Ir2GeSi in P4/mmm
functional: PET-OMat-S (machine-learned potential)
volume of the conventional unit cell: 57.80 Å³
number of formula units Z: 1
volume per atom: 14.45 Å³